Calculated properties

When PdNi$_{3}$Ge$_{2}$ in P4mm, no. 99 is calculated with PBEsol+DMFT, the Sommerfeld parameter γ is 2.766 mJ/(mol K²).